ordered GaTa<sub>0.5</sub>Nb<sub>1.5</sub>O<sub>6</sub> (C2/m, #12), (20-1)-oriented surface | DFT-r2SCAN | surface energy γ 0.97 J/m²
Rb<sub>2</sub>SiS<sub>3</sub> (C2/m, #12), (11-1)-oriented surface | r2SCAN+rVV10 | surface energy γ 0.24 J/m²
YGe<sub>3</sub> (Cmcm, #63), (130)-oriented surface | DFT-r2SCAN | surface energy γ 0.93 J/m²
Al<sub>3</sub>TaZr<sub>4</sub> (I4/mcm, #140), (210)-oriented surface | DFT-r2SCAN | surface energy γ 1.94 J/m²
Mg8MnIn7F40 (C2), (10-1) surface | DFT-r2SCAN (remark: perhaps lowered by a distortion) | surface energy γ 0.91 J/m²
Mn<sub>3</sub>Se<sub>2</sub>S<sub>4</sub> (P2<sub>1</sub>/c, #14), (10-1)-oriented surface | DFT-r2SCAN (remark: may be polar) | surface energy γ 0.56 J/m²
SnV<sub>2</sub> (I4/mmm, #139), (110)-oriented surface, 9.1 Å thick film | DFT-r2SCAN | surface energy γ 1.52 J/m²
Ni<sub>2</sub>CoW (I4/mmm, #139), (100)-oriented surface, 5.2 Å thick film | HSE03 (remark: doubtful: it includes the strain energy of another functional's geometry) | surface energy γ 2.08 J/m²
Cs2SnCl2At2 (I4/mmm), (100) surface, 8.3 Å film | DFT-HSE06 | surface energy γ 0.14 J/m²
Ga<sub>3</sub>Pt<sub>5</sub> (Cmmm, #65), (110)-oriented surface, outermost layer half a plane of Pt, subsurface Ga | DFT-r2SCAN | surface energy γ 1.46 J/m²
PtY<sub>2</sub>Si (Amm2, #38), (010)-oriented surface, 9.9 Å thick film | DFT (LDA) (remark: doubtful: it includes the strain energy of another functional's geometry) | surface energy γ 1.57 J/m²
Ag<sub>16</sub>Ge<sub>7</sub>RuO<sub>24</sub> (P1, #1), (100)-oriented surface | DFT-r2SCAN | surface energy γ 0.69 J/m²
CuPt-ordered Ga<sub>0.5</sub>Al<sub>0.5</sub>As (R3m, #160), (11-20)-oriented surface, outermost layer GaAlAs<sub>2</sub>, subsurface GaAlAs<sub>2</sub> | DFT-r2SCAN | surface energy γ 0.78 J/m²
Hf3Ta2Si3B (P63/mcm), (0001) surface | DFT-r2SCAN | surface energy γ 2.65 J/m²
GaCs<sub>3</sub>S<sub>3</sub> (C2/m, #12), (001)-oriented surface | DFT-r2SCAN | surface energy γ 0.25 J/m²
ZnPd<sub>4</sub>Sc<sub>5</sub> (P4/mmm, #123), (110)-oriented surface, 9.2 Å thick film | DFT-PBEsol | surface energy γ 1.35 J/m²
V2Si (Pnma), (100) surface, ending in Si over V | DFT-r2SCAN | surface energy γ 2.78 J/m²
Ga<sub>2</sub>SrTe<sub>2</sub>Se<sub>2</sub> (Cccm, #66), (011)-oriented surface | DFT-r2SCAN | surface energy γ 0.23 J/m²
WTaY<sub>3</sub>La<sub>2</sub>O<sub>12</sub> (C2, #5), (11-2)-oriented surface | DFT-r2SCAN | surface energy γ 0.96 J/m²
LaPd3Pt2 (Cmmm), (100) surface | DFT (LDA) | surface energy γ 1.86 J/m²
In<sub>2</sub>Cs<sub>2</sub>As<sub>2</sub>O (C2/m, #12), (010)-oriented surface, 10.8 Å thick film | MS-PBEl (remark: doubtful: it includes the strain energy of another functional's geometry) | surface energy γ 0.37 J/m²
Al<sub>3</sub>LiSi<sub>6</sub> (Cmmm, #65), (010)-oriented surface | DFT-r2SCAN | surface energy γ 0.62 J/m²
ScTa3O9 (P21/m), (102) surface | DFT-r2SCAN | surface energy γ 1.03 J/m²
ZnCd<sub>2</sub>Se<sub>3</sub> (Imm2, #44), (132)-oriented surface | r2SCAN+rVV10 | surface energy γ 0.49 J/m²
TiCd<sub>6</sub>O<sub>8</sub> (Fm-3m, #225), (111)-oriented surface | DFT-r2SCAN (remark: may be polar) | surface energy γ 1.32 J/m²
Ge<sub>3</sub>Te<sub>4</sub> (R-3m, #166), (01-18)-oriented surface | r2SCAN+rVV10 | surface energy γ 0.35 J/m²
Ta2Fe3Ga (P63/mmc), (10-10) surface, 12.5 Å film | HSEsol (remark: doubtful: it includes the strain energy of another functional's geometry) | surface energy γ 2.70 J/m²
CdS (P6<sub>3</sub>mc, #186), (21-30)-oriented surface, outermost layer CdS, subsurface CdS | r2SCAN+rVV10 | surface energy γ 0.68 J/m²
Bi<sub>5</sub>Pd<sub>6</sub>Ca<sub>3</sub> (Immm, #71), (123)-oriented surface | DFT-r2SCAN | surface energy γ 0.65 J/m²
Pt<sub>3</sub>Zr<sub>5</sub> (P6<sub>3</sub>/mcm, #193), (0001)-oriented surface | DFT-r2SCAN | surface energy γ 1.66 J/m²
BaH<sub>2</sub>TeO<sub>2</sub>F<sub>4</sub> (Pmn2<sub>1</sub>, #31), (100)-oriented surface, outermost layer H, subsurface OF | DFT-r2SCAN | surface energy γ 0.22 J/m²
CoMnYSi<sub>2</sub> (P4/nmm, #129), (103)-oriented surface | DFT-r2SCAN | surface energy γ 1.54 J/m²